## D019 Ir3W
r2SCAN+rVV10 results
unit cell volume: 114.6 Å³
number of formula units Z: 2